Within r2SCAN meta-GGA, tetragonal Li5Sr4Mg11P4 (P4/nmm, No. 129) (substrate: InAs(001)) is found to have a strain at the best simple match to InAs(001) of 1.6 %, a strain at the best match to InAs(001) that keeps its symmetry of 1.6 %, a strain at the best simple match to InAs(001) that keeps its symmetry of 1.6 % and a smallest cell that fits InAs(001) within 2% of 19 Å².